Computed values

According to r2SCAN, spinel CdAl2O4 in Fd-3m, no. 227 has a calculated band gap of 3.41 eV.

According to PW91, CdTe has a hole effective mass (harmonic mean over directions) of 0.147 m_0. Experiment gives it a hole mass of 0.63 m_e.